vdW-DF3-opt1 gives Cu2AlBSe4 [I-4] (remark: without LO-TO splitting) a highest-frequency Γ mode without LO–TO splitting of 538 cm^-1.